Calculated properties

[PBEsol] Ga2AlScN4 [Pm, #6]: unit-cell volume = 94.55 Å³, number of atoms in the cell = 8
[r²SCAN+SOC] CuHgCa2P2 [P-6m2, #187]: unit-cell volume = 124.5 Å³, number of formula units Z = 1
[CHGNet 0.3.0 (machine-learned potential)] CsCl-type CoHf (remark: not the ground state): unit-cell volume = 31.57 Å³, number of formula units Z = 1
[r²SCAN+D3(BJ)] Sc4HgAs4S [R3m, #160]: unit-cell volume (hexagonal axes) = 823.9 Å³, number of formula units Z = 3
[PET-OMAD-S (machine-learned potential)] In2GaN3 [I4/mmm]: unit-cell volume (Z = 2) = 140.0 Å³, volume per atom = 11.67 Å³
[PET-MAD-S 1.6 (machine-learned potential)] CuTi [P-6m2, #187]: unit-cell volume (2 atoms) = 28.07 Å³
[r²SCAN] Zn3Be3Se4Te2 [P3m1, #156]: unit-cell volume = 261.8 Å³, number of atoms in the cell = 12
[r²SCAN] IrTaZr2 [Cmmm, #65]: unit-cell volume (Z = 2) = 152.1 Å³, volume per atom = 19.01 Å³